DFT results

r2SCAN+rVV10 gives UPoO [#129] an E_f of -2.2 eV/atom. r2SCAN + SOC predicts that n-type carriers in lanthanum dioxide carbonate [#40] has a thermoelectric power at 300 K and a carrier density of 1e+18 cm⁻³ of -608 μV/K, a thermoelectric power at 300 K and a carrier density of 1e+19 cm⁻³ of -410 μV/K, a thermoelectric power at 300 K and a carrier density of 1e+20 cm⁻³ of -220 μV/K and a thermoelectric power at 300 K and a carrier density of 1e+21 cm⁻³ of -70 μV/K. r2SCAN predicts that Pt4Ir [#166] has a lightness in the CIE L*a*b* color space of 91, an a* value of 0.00, a CIELAB b* (+ yellow, − blue) of 3 and a CIELAB chroma of 3. r2SCAN with HSE06 band edges gives titanium on the bismuth site in sillenite TiBi12O20 (in the growth that favours it most) (remark: further charges may be stable) a formation energy at the VBM for charge state 0 of 2.21 eV and a formation energy at the VBM for charge state -1 of 6.07 eV. r2SCAN+U predicts that BiMnGaO5 [Pbam] has a ⟨V_Bader⟩(Bi) of 16.2 Å^3, a ⟨V_Bader⟩(Mn) of 6.7 Å^3, a ⟨V_Bader⟩(Ga) of 8.2 Å^3 and a ⟨V_Bader⟩(O) of 12.2 Å^3. r2SCAN+rVV10 gives In3AsS3 [#8] a 44 component of the elastic stiffness tensor in Voigt notation of 19.4 GPa, a 55 component of the elastic stiffness tensor in Voigt notation of 10.9 GPa, a 66 component of the elastic stiffness tensor in Voigt notation of 10.7 GPa, a 15 component of the elastic stiffness tensor in Voigt notation of 0.3 GPa, a 25 component of the elastic stiffness tensor in Voigt notation of 1.0 GPa and a 35 component of the elastic stiffness tensor in Voigt notation of -12.0 GPa. r2SCAN predicts that HgY [#221] has a total DOS at the Fermi energy calculated with SOC of 0.66 per eV per atom. DD-RSH-CAM predicts that a tellurium vacancy in AgAcCaTe3 [#11] (site 2e at 0.75 0.25 0.99) (remark: further charges may be stable) has a (2+/+) double donor level above the valence band of 0.75 eV, a (2+/+) double donor level below the conduction band of 0.94 eV, a (+/0) donor level above the valence band of 0.89 eV and a (+/0) donor level below the conduction band of 0.80 eV. r2SCAN+rVV10 gives beta-Al2Te3 [P21/c] a modulus of rigidity (G) of 10.8 GPa, a Young's modulus of elasticity of 27.0 GPa, a transverse contraction ratio of 0.25, a theoretical density of 4.36 g cm⁻³, an incompressibility K of 17.0 GPa and a universal anisotropy of 1.9. When Al2Te3 (defect wurtzite) is measured, the density is 4.5 g/cm³. r2SCAN with HSE06 band edges gives the Al2O3/Cd3Y interface (remark: a learned potential made the glass; doubtful) a hole barrier height of 4.694 eV. r2SCAN+U gives MoCaO3 [#14] an energy above the convex hull of 0.0 meV/atom and a theoretical density of 5.10 g cm⁻³. Experimentally, MoCaO3 (perovskite type, Pnma) has a density of 5.171 g/cm³ (X-ray cell volume). HSE06 predicts that WCs2BrF6 [#12] has a theoretical energy band gap of 2.1 eV. r2SCAN gives Ga8NiLa2 [#123] a mean net atomic charge of La from Bader analysis of 1.23 e, a mean net atomic charge of Ni from Bader analysis of -0.53 e and a mean net atomic charge of Ga from Bader analysis of -0.24 e. SevenNet-0 (machine-learned potential) predicts that Sn2AuCuCa [#1] has an E_f of -0.4 eV/atom. r2SCAN predicts that Zr3Rh2Si4 [C2/m] has a number of electrons in occupied 4d states per Zr atom of 3.1, a zirconium 4d band centre (filled states only, Fermi level at zero) of -2.59 eV, a number of electrons in occupied 4d states per Rh atom of 8.4, a rhodium 4d band centre (filled states only, Fermi level at zero) of -3.49 eV, a number of electrons in occupied 3p states per Si atom of 2.9 and a silicon 3p band centre (filled states only, Fermi level at zero) of -3.93 eV. r2SCAN+U predicts that Bi2Cr3O8 [P63mc] has a bulk modulus K of 57 GPa. r2SCAN gives BeCu2SiS4 [#121] (remark: signs depend on the cell's orientation) a r63 (electronic contribution) of 0.59 pm/V and a r41 (electronic contribution) of 0.52 pm/V. r2SCAN with HSE06 band edges gives erbium on the strontium site in Sr3P6O6N8 [#147] (site 1a at 0 0 0) (remark: 4f levels left out) a (+/-) transition level above the valence band of 3.50 eV, a (+/-) transition level below the conduction band of 2.51 eV and a (-/3-) transition level above the valence band of 3.97 eV. CHGNet 0.3.0 (machine-learned potential) gives MnBAsO [#26] (remark: doubtful: it relaxed to a cell whose proportions differ from the given one's by over 8%) an atomic volume of 14 Å^3/atom. r2SCAN gives CuPO4 [#14] a ⟨V_Bader⟩(Cu) of 9.0 Å^3, a ⟨V_Bader⟩(P) of 2.8 Å^3 and a ⟨V_Bader⟩(O) of 13.9 Å^3. MACE-MPA-0 (machine-learned potential) predicts that CdRb2Br4 [#139] (on the lattice of Rb2CrBr4) (remark: without LO-TO splitting) has a highest phonon wavenumber at q = 0 (without LO–TO splitting) of 188 cm^-1. r2SCAN+rVV10 gives C12H14Br2CuN2 [P21/c] an atomic volume of 11 Å^3/atom. PBE0 gives Cu2SiS2Te [#44] (on the lattice of Cu2GeS2Te) a theoretical lowest direct band-gap energy E_dir of 2.514 eV. r2SCAN+U predicts that V3SnO9 [#9] (remark: the magnetic order is undecided) has a total magnetic moment per atom of 0.1 μ_B/atom. r2SCAN+rVV10 gives a two-dimensional (2D) nanosheet of GaIn3TeSe3 [#6] (1 layer) (remark: doubtful: it includes the strain energy of another functional's geometry) an E_f of -0.5 eV/atom. r2SCAN+rVV10 predicts that Sr3Sb2O [Cmcm] (remark: without LO-TO splitting) has a highest phonon wavenumber at q = 0 (without LO–TO splitting) of 409 cm^-1. r2SCAN gives CaPdIn2 [Cmcm] a modulus of rigidity (G) of 29.5 GPa, a Young's modulus of elasticity of 77.2 GPa, a transverse contraction ratio of 0.31, a theoretical density of 6.87 g cm⁻³, an incompressibility K of 66.0 GPa and a universal anisotropy of 0.60. r2SCAN gives GaIn4P3Sb2 [#160] a lowest optical-branch frequency at the BZ center (negative for an imaginary mode) of 29.15 cm^-1. r2SCAN+U+rVV10 gives InVCl4 [C2/c] a total magnetic moment per atom of 0.3 μ_B/atom. PBEsol predicts that iron on the cobalt site in L21 AlCo2Nb (1 in 16) has a substitution energy of 0.1 eV. r2SCAN gives Pt10CaBa [#47] a principal EFG component V_zz at the Ba site of 10.7 ×10²¹ V/m², a barium electric field gradient (EFG) asymmetry parameter of 0.04, an absolute value of the nuclear quadrupole coupling constant of barium of 61.2 MHz, a max. NQR freq. (Ba) of 30.6 MHz, a principal EFG component V_zz at the Ca site of 3.21 ×10²¹ V/m² and a calcium electric field gradient (EFG) asymmetry parameter of 0.10. r2SCAN shifted to the HSE06 gap gives Np2LiK3O6 [#12] a refractive index extrapolated to infinite wavelength of 1.84, an optical dielectric constant of 3.39, a real refractive index (589 nm) of 1.88, a long-wavelength birefringence of 0.119, a birefringence (λ = 589 nm) of 0.149 and an Abbe number V_d of 24.